[DFT (LDA)] W2VS3Se3 (Cm), -1.5% biaxial strain in the (100) plane: near-Fermi-level density of states (DOS, window half-width ≈ 0.2 eV) = 0.390 states/eV per atom
[DFT-HSE06] CaFeCoP2 (I-4m2): near-Fermi-level density of states (DOS, window half-width ≈ 0.2 eV) = 0.233 states/eV per atom, GH = 114.7 GPa, Young's modulus (Voigt–Reuss–Hill average) = 266.6 GPa, second-order elastic constant C11 = 335.8 GPa, second-order elastic constant C12 = 78.01 GPa, second-order elastic constant C13 = 72.59 GPa
[vdW-DF-C09] TiTaNbRu3 (P4mm): near-Fermi-level density of states (DOS, window half-width ≈ 0.2 eV) = 0.791 states/eV per atom
[DFT-PBEsol] Co4Pt2Cu(11-20) slab (R-3m), 6.5 Å thick: near-Fermi-level density of states (DOS, window half-width ≈ 0.2 eV) = 1.077 states/eV per atom, spin polarization around the Fermi energy = -63.20 %, maximum site-projected spin moment = 1.962 Bohr magnetons
[DFT-PBEsol] Pt3In4 (R-3m): near-Fermi-level density of states (DOS, window half-width ≈ 0.2 eV) = 0.371 states/eV per atom
[DFT-PBEsol] TaV2Ge6 (C222), constrained to the TaNb2Ge6 lattice: near-Fermi-level density of states (DOS, window half-width ≈ 0.2 eV) = 0.549 states/eV per atom
[DFT-PBEsol] ScCu5Sb (P4/mmm): near-Fermi-level density of states (DOS, window half-width ≈ 0.2 eV) = 0.473 states/eV per atom
[MVS] Zr3In2 (R-3m), at 2 GPa: near-Fermi-level density of states (DOS, window half-width ≈ 0.2 eV) = 0.834 states/eV per atom
[DFT-HSE06] Gd3GaO (Pm-3m), under uniaxial strain of -1.2% in the [001] direction (remark: not the ground state): near-Fermi-level density of states (DOS, window half-width ≈ 0.2 eV) = 0.456 states/eV per atom, spin polarization around the Fermi energy = 37.66 %, maximum site-projected spin moment = 7.169 Bohr magnetons, strain energy per atom = 1.118 meV atom⁻¹, axial stress under uniaxial loading (tensile positive) = -1.268 GPa
[LDA (VWN)] WPd3 (I4/mmm), constrained to the NbPd3 lattice: near-Fermi-level density of states (DOS, window half-width ≈ 0.2 eV) = 0.715 states/eV per atom, mean Fermi speed = 3.671 10⁵ m/s
[OFR2] TiNbZn4 (F-43m), under biaxial strain of -3% in the (001) plane: near-Fermi-level density of states (DOS, window half-width ≈ 0.2 eV) = 1.007 states/eV per atom
[OFR2] Ru3Co2Al5 (R-3m): near-Fermi-level density of states (DOS, window half-width ≈ 0.2 eV) = 0.629 states/eV per atom
[DFT-r2SCAN] NbPtSi(001) slab (Pnma), 11.0 Å thick: near-Fermi-level density of states (DOS, window half-width ≈ 0.2 eV) = 0.614 states/eV per atom
[DFT-PBEsol] V5RhCd2 (P-4m2): near-Fermi-level density of states (DOS, window half-width ≈ 0.2 eV) = 1.392 states/eV per atom
[WC] beta-Sn (I41/amd), -1.2% uniaxial strain along [001]: near-Fermi-level density of states (DOS, window half-width ≈ 0.2 eV) = 0.470 states/eV per atom, mean Fermi speed = 13.01 10⁵ m/s
[vdW-DF2] Cu2AuGaSe4 (I-42m), under biaxial strain of -2% in the (100) plane (remark: doubtful: the average over energy may be far from the value at the Fermi level itself, and can even change the other way): near-Fermi-level density of states (DOS, window half-width ≈ 0.2 eV) = 0.595 states/eV per atom
[WC] MnCo2PdNi4 (Pmmm): near-Fermi-level density of states (DOS, window half-width ≈ 0.2 eV) = 1.449 states/eV per atom, spin polarization around the Fermi energy = -38.34 %, maximum site-projected spin moment = 2.782 Bohr magnetons
[r2SCAN+rVV10] LaNi2Al3 (P6/mmm): near-Fermi-level density of states (DOS, window half-width ≈ 0.2 eV) = 0.636 states/eV per atom
[mBEEF] Fe2Co (P-3m1): near-Fermi-level density of states (DOS, window half-width ≈ 0.2 eV) = 0.344 states/eV per atom, spin polarization around the Fermi energy = -22.69 %, maximum site-projected spin moment = 2.853 Bohr magnetons
[DFT-HSE06] BaCuZnSn (R3m), constrained to the BaCuZnAl lattice: near-Fermi-level density of states (DOS, window half-width ≈ 0.2 eV) = 0.525 states/eV per atom, mean Fermi speed = 4.796 10⁵ m/s
[DFT-PBEsol] Mn2Co3NiAu2N (Fmm2), -0.75% biaxial strain in the (001) plane: near-Fermi-level density of states (DOS, window half-width ≈ 0.2 eV) = 0.703 states/eV per atom, spin polarization around the Fermi energy = -24.20 %, maximum site-projected spin moment = 2.679 Bohr magnetons, strain energy per atom = 1.242 meV atom⁻¹, mean in-plane stress (negative in compression) = -2.341 GPa
[OFR2] TaZn (P4/mmm): near-Fermi-level density of states (DOS, window half-width ≈ 0.2 eV) = 0.392 states/eV per atom, mean Fermi speed = 6.805 10⁵ m/s
[r2SCAN+SOC] SrMgPdZn (R3m): near-Fermi-level density of states (DOS, window half-width ≈ 0.2 eV) = 0.505 states/eV per atom, mean Fermi speed = 6.415 10⁵ m/s
[DFT-PBEsol] La4NiPdN4 (Cmmm), under biaxial strain of +3.6% in the (001) plane: near-Fermi-level density of states (DOS, window half-width ≈ 0.2 eV) = 0.233 states/eV per atom, strain energy per atom = 31.79 meV atom⁻¹, mean in-plane stress (negative in compression) = 7.838 GPa
[DFT-PBEsol] CaInSn (P63/mmc): near-Fermi-level density of states (DOS, window half-width ≈ 0.2 eV) = 0.371 states/eV per atom
[HISS] Pd5Ag3 (Cmmm), -0.8% uniaxial strain along [010]: near-Fermi-level density of states (DOS, window half-width ≈ 0.2 eV) = 0.397 states/eV per atom, strain energy per atom = 0.343 meV atom⁻¹, axial stress under uniaxial loading (tensile positive) = -0.710 GPa
[HSEsol] Co2Pd (P-62m), (10-10) surface, 15.5 Å film (remark: doubtful: the cells may be in different spin or electronic states, so their differences needn't come from the stated change): near-Fermi-level density of states (DOS, window half-width ≈ 0.2 eV) = 0.251 states/eV per atom, spin polarization around the Fermi energy = -18.00 %, maximum site-projected spin moment = 2.259 Bohr magnetons
[DFT-r2SCAN] Nb4Ge3 (I4/mmm): near-Fermi-level density of states (DOS, window half-width ≈ 0.2 eV) = 0.580 states/eV per atom
[LDA (VWN)] MgZrAuAg (F-43m): near-Fermi-level density of states (DOS, window half-width ≈ 0.2 eV) = 0.473 states/eV per atom, mean Fermi speed = 4.884 10⁵ m/s
[DFT-HSE06] Ga2NAs (R3m), at 3 GPa: near-Fermi-level density of states (DOS, window half-width ≈ 0.2 eV) = 0.089 states/eV per atom
[r2SCAN+rVV10] Ni2Se (Cmcm), under uniaxial strain of -1% in the [001] direction: near-Fermi-level density of states (DOS, window half-width ≈ 0.2 eV) = 1.036 states/eV per atom, strain energy per atom = 0.467 meV atom⁻¹, axial stress under uniaxial loading (tensile positive) = -0.981 GPa
[DFT (LDA)] nickel monotelluride (NiTe) (R-3m): near-Fermi-level density of states (DOS, window half-width ≈ 0.2 eV) = 0.671 states/eV per atom, mean Fermi speed = 5.100 10⁵ m/s